{"formula": "calcium orthoborate", "sg": "R-3c, #167", "case": "Ca_i defect", "xc": "DFT-HSE06", "remark": "further charges may be stable", "(2+/0) defect level above the top of the valence band [eV]": 5.10, "(2+/0) defect level below the bottom of the conduction band [eV]": 1.65}
{"formula": "Ba4PdAu", "sg": "P4/mmm", "xc": "DFT-r2SCAN", "unscreened plasma frequency [eV]": 2.72, "r.m.s. Fermi speed [×10⁵ m/s]": 4.21, "interconnect figure of merit ρλ [×10⁻¹⁶ Ω m²]": 29.1, "lowest plasma frequency ωp [eV]": 2.67, "maximum plasma energy ħω_p [eV]": 2.81, "ρλ product along the best axis [×10⁻¹⁶ Ω m²]": 28.4}
{"formula": "zinc-blende beryllium selenide", "sg": "F-43m, #216", "case": "V_Be defect, growth conditions giving the lowest defect formation energy", "xc": "r2SCAN with HSE06 band edges", "remark": "further charges may be stable", "defect formation energy with EF halfway between the VBM and CBM [eV]": 0.84}
{"formula": "L21 MnPd2In", "case": "at 5 GPa", "xc": "DFT-PBEsol", "mean atomic volume [A^3/atom]": 15}
{"formula": "Rb2PO3", "sg": "C2/m, #12", "xc": "r2SCAN shifted to the HSE06 gap", "photon energy hν at the 1 per micron onset of direct absorption [eV]": 5.70, "calculated absorption onset relative to the band gap [eV]": 0.30, "photon energy hν at the 10 per micron onset of direct absorption [eV]": 7.32, "coefficient of direct absorption for 589 nm light [per μm]": 0.00, "ideal solar cell efficiency for a 0.5 μm thick absorber with direct absorption only [%]": 0.0}
{"formula": "Tl2Ni(H2P2O7)2·2H2O", "sg": "P-1, #2", "xc": "r2SCAN+U+rVV10", "mean phonon frequency ⟨ω⟩ for Tl atoms [cm^-1]": 43, "mean phonon frequency ⟨ω⟩ for Ni atoms [cm^-1]": 220, "mean phonon frequency ⟨ω⟩ for H atoms [cm^-1]": 1617, "mean phonon frequency ⟨ω⟩ for P atoms [cm^-1]": 630, "mean phonon frequency ⟨ω⟩ for O atoms [cm^-1]": 499}
{"formula": "Cu2CdGeTeSe3", "sg": "Cm, #8", "case": "H_i defect", "xc": "r2SCAN+rVV10 with HSE06 band edges", "(+/-) defect level above the top of the valence band [eV]": 0.58, "(+/-) defect level below the bottom of the conduction band [eV]": 0.21}
{"formula": "Cd2HgMgSSe3", "sg": "Pm, #6", "xc": "PET-OMat-S (machine-learned potential)", "polycrystalline transverse sound velocity [km/s]": 1.723, "elastic Debye temperature θD [K]": 189.1}